In4Sn3O12 (P1)
functional: r2SCAN
remark: signs depend on the cell's orientation
piezoelectric charge coefficient d21: 0.4 pC/N
piezoelectric charge coefficient d22: -0.4 pC/N
piezoelectric charge coefficient d23: 0.3 pC/N
piezoelectric charge coefficient d24: 1.0 pC/N
piezoelectric charge coefficient d25: 0.0 pC/N
piezoelectric charge coefficient d26: 0.6 pC/N

TeSe2 (C2)
functional: r²SCAN+rVV10 and r²SCAN
remark: signs depend on the cell's orientation
piezoelectric charge coefficient d34: -0.6 pC/N
piezoelectric charge coefficient d36: 17.1 pC/N

MgAl2Te2Se2 (P1)
functional: r²SCAN+rVV10 and r²SCAN
remark: signs depend on the cell's orientation
piezoelectric charge coefficient d31: -1.5 pC/N
piezoelectric charge coefficient d32: 1.7 pC/N
piezoelectric charge coefficient d33: -0.1 pC/N
piezoelectric charge coefficient d34: 1.9 pC/N
piezoelectric charge coefficient d35: 0.5 pC/N
piezoelectric charge coefficient d36: -7.4 pC/N

LiNbO2 (R3m)
functional: r2SCAN
remark: signs depend on the cell's orientation
piezoelectric charge coefficient d15: -32.8 pC/N
piezoelectric charge coefficient d22: -2.7 pC/N
piezoelectric charge coefficient d31: -0.5 pC/N
piezoelectric charge coefficient d33: 0.2 pC/N

BaSrMgWO6 (F-43m)
functional: r2SCAN
remark: signs depend on the cell's orientation
piezoelectric charge coefficient d14: -4.5 pC/N